First-principles data

DFT (r2SCAN) gives lutetium gallium oxide (Lu$_{3}$GaO) in Pm-3m a conventional cell volume of 94.56 Å³ and a number of formula units Z of 1.
DFT (r2SCAN) gives Ta$_{2}$ZrB$_{4}$As$_{2}$ in Immm a conventional cell volume (18 atoms) of 240.3 Å³.
DFT (r2SCAN) gives scandium aluminum oxide (Sc$_{3}$AlO$_{6}$) in Cmc2$_{1}$ a conventional cell volume of 434.8 Å³ and a number of atoms in the cell of 40.
DFT (PBEsol) gives zirconium aluminum carbide (Zr$_{5}$Al$_{2}$C$_{3}$) in R-3m a conventional cell volume (hexagonal axes) of 485.4 Å³ and a number of atoms in the cell of 30.
DFT (PBE) gives lanthanum aluminum selenide (LaAlSe$_{3}$) in R3c a conventional cell volume (hexagonal axes, 30 atoms) of 966.0 Å³ and a volume per atom of 32.20 Å³.
DFT (r2SCAN) gives zinc-blende AlAs in F-43m a conventional cell volume of 183.1 Å³ and a number of atoms in the cell of 8.
DFT (r2SCAN) predicts that GdClF$_{2}$ in Cmcm has a conventional cell volume (16 atoms) of 262.4 Å³ and a volume per atom of 16.40 Å³.
DFT (PBEsol) predicts that Sr2Au3AlGe4 in P-4m2 has a conventional cell volume (Z = 1) of 207.9 Å³ and a volume per atom of 20.79 Å³.
DFT (r2SCAN) predicts that the Ir-Zn-In compound IrZn$_{2}$In in Fm-3m has a conventional cell volume of 246.4 Å³ and a number of atoms in the cell of 16.
DFT (r2SCAN) gives calcium palladium phosphide (Ca$_{3}$Pd$_{4}$P$_{4}$) in Pmmm a conventional cell volume (Z = 1) of 200.8 Å³.
DFT (PBEsol) gives TiSiC$_{2}$ in P6$_{3}$mc a conventional cell volume (8 atoms) of 92.38 Å³ and a volume per atom of 11.55 Å³.
DFT (r2SCAN) gives the Tc-Al compound TcAl$_{12}$ in Im-3 a conventional cell volume of 418.1 Å³ and a number of atoms in the cell of 26.
SevenNet-l3i5 (machine-learned potential) predicts that the Pd-Ag compound Pd$_{7}$Ag$_{4}$ in C2/m has a conventional cell volume of 356.2 Å³, a number of formula units Z of 2 and a volume per atom of 16.19 Å³.
DFT (r2SCAN) gives barium chromium niobium oxide (Ba$_{8}$CrNb$_{7}$O$_{28}$) in Cm a conventional cell volume of 1773 Å³, a number of atoms in the cell of 88 and a volume per atom of 20.15 Å³.
r²SCAN+rVV10 predicts that In$_{2}$Te$_{2}$Se in R3m has a conventional cell volume (hexagonal axes) of 482.4 Å³, a number of atoms in the cell of 15 and a volume per atom of 32.16 Å³.
revTPSS predicts that bcc gold has a conventional cell volume of 34.18 Å³, a number of atoms in the cell of 2 and a volume per atom of 17.09 Å³.
PET-MAD-S 1.6 (machine-learned potential) predicts that PtBiS in P213 has a conventional cell volume of 257.4 Å³ and a number of formula units Z of 4.
r²SCAN+rVV10 gives Bi2O3 in Fd-3m a conventional cell volume of 1398 Å³ and a number of formula units Z of 16.
SevenNet-l3i5 (machine-learned potential) predicts that lead strontium hafnium oxide (PbSrHf$_{2}$O$_{6}$) in Amm2 has a conventional cell volume of 288.3 Å³, a number of atoms in the cell of 20 and a volume per atom of 14.41 Å³.
DFT (r2SCAN) gives SmSF in P4/nmm a conventional cell volume (6 atoms) of 103.3 Å³.
r²SCAN+rVV10 gives CdSb$_{2}$S$_{4}$ in R-3m a conventional cell volume (hexagonal axes, 21 atoms) of 487.0 Å³.
SevenNet-l3i5 (machine-learned potential) predicts that Ta3AlC in Pm-3m has a conventional cell volume (5 atoms) of 77.39 Å³.
r²SCAN+rVV10 predicts that CsZn2NpCl8 in R-3 has a conventional cell volume (hexagonal axes, 36 atoms) of 999.7 Å³ and a volume per atom of 27.77 Å³.
DFT (r2SCAN) gives CuSc$_{15}$O$_{40}$Se$_{8}$ in P1 a conventional cell volume (64 atoms) of 851.8 Å³.
HSE06+D3 gives TiCl2Br2 in P2/c a conventional cell volume (Z = 2) of 290.0 Å³.
WC gives RhAl3S6 in R-3 a conventional cell volume (hexagonal axes) of 520.0 Å³ and a number of atoms in the cell of 30.
DFT (r2SCAN) gives Mg2ScAu2Ga2 in R-3m a conventional cell volume (hexagonal axes, 21 atoms) of 389.0 Å³.
PBE+D3(BJ) predicts that Hf$_{3}$S$_{4}$Se$_{2}$ in C2/m has a conventional cell volume (Z = 2) of 405.3 Å³ and a volume per atom of 22.52 Å³.
DFT (r2SCAN) gives Ti$_{2}$CN$_{4}$ in P-3m1 a conventional cell volume of 73.66 Å³ and a number of atoms in the cell of 7.
rSCAN predicts that wurtzite gallium(III) arsenide has a conventional cell volume (Z = 2) of 91.11 Å³ and a volume per atom of 22.78 Å³.
DFT (r2SCAN) predicts that NbCoLaCaO$_{6}$ in P2$_{1}$ has a conventional cell volume (Z = 2) of 246.8 Å³.
hybrid DFT (HSE06) predicts that Ta3NbW2 in P4/mmm has a conventional cell volume of 103.1 Å³ and a number of atoms in the cell of 6.